| compound | space group | case | method | remark | result |
|---|---|---|---|---|---|
| NiAuGa2 intermetallic | P-3m1 | - | DFT (r2SCAN) | - | incompressibility 119 GPa |
| BeSiB2P4 | I-4 | - | DFT-PBE | - | ρ 2.69 g/cc; energy relative to the most stable decomposition products 76 meV/atom; cohesive energy (E_coh) 4.67 eV atom⁻¹ |
| CeMg2Si2-type Pd2BaAs2 | - | - | DFT-PBEsol | - | resistivity ρ at 300 K 40.2 micro-ohm cm |
| tantalum molybdenum carbide Ta3MoC4 | P3m1 | - | DFT (r2SCAN) | - | ρ 12.79 g/cc; cohesive energy (E_coh) 7.96 eV atom⁻¹; N(EF) 0.25 per eV per atom |
| Li2BF5 | I41/amd | - | DFT (r2SCAN) | - | static dielectric constant 5.3 |
| magnesium hafnium oxide MgHf2O5 | Cmcm | - | DFT-PBE | - | ρ 7.05 g/cc; energy relative to the most stable decomposition products 11 meV/atom; cohesive energy (E_coh) 7.00 eV atom⁻¹ |
| caesium chloride | F-43m | - | PW91 | doubtful: it includes the strain energy of another functional's geometry | total energy with respect to the CsCl structure type 23.59 meV/atom |
| ZrTa3C4 | Pm-3m | - | PET-OMAD-S (machine-learned potential) | - | shear modulus (VRH average) 157.5 GPa; modulus of elasticity (Hill average) 398.5 GPa; maximum zone-centre vibrational frequency of the computational cell 667.1 cm^-1; formation energy referenced to the Fm-3m phases of ZrC and TaC -23.05 meV/atom; Poisson's ratio (Voigt–Reuss–Hill average) 0.265; vL (polycrystal) 6.271 km s⁻¹ |
| Pd3CdTl2 intermetallic | P6/mmm | - | hybrid DFT (HSE06) | - | calculated bandgap energy 0.00 eV |
| Ba2Mg14Pt3 intermetallic | R-3m | - | DFT (r2SCAN) | - | ρ 4.64 g/cc; energy relative to the most stable decomposition products 29 meV/atom; cohesive energy (E_coh) 2.77 eV atom⁻¹; N(EF) 0.44 per eV per atom |
| Al5P3As2 (11-20) surface | R3m | 7.9 Å thick layer | HSE03 | - | VBM depth below vacuum 5.93 eV |
| ZnV2C MAX phase | - | - | DFT-PBEsol | - | resistivity ρ at 300 K 49.2 micro-ohm cm |
| strontium niobium titanium oxide Sr2NbTiO6 | P4/mmm | - | DFT-PBEsol | - | unit-cell edge length a 3.963 Å; lattice parameter c 7.916 Å; ρ 5.502 g/cc; nearest-neighbor distance averaged over all atoms 2.124 Å; average distance from Sr to its 12 nearest neighbors 2.803 Å |
| scandium indium aluminum nitride Sc2In2AlN5 | Imm2 | +2.25% [100]/[010] shear strain | DFT-PBE | - | hole conductivity effective mass (directional harmonic mean) 0.477 mₑ; strain energy 2.657 meV/atom; shearing stress (τ) 3.257 GPa |
| ThAsSe | P4/nmm | - | r2SCAN+rVV10 | - | flat-surface solar absorptance 53 %; plasmonic figure of merit −ε′/ε″ at 633 nm 0.00; R at 633 nm 25 %; T_vis (daylight, 200 nm thick film) 2 %; reflectivity difference ΔR between polarisations at λ = 633 nm 15 points; ratio of the second-largest to the largest principal plasma energy 1 |
| zirconium titanium oxide ZrTi2O3 | P-6 | - | DFT (r2SCAN) | - | volume per atom 11.2 Å3/atom |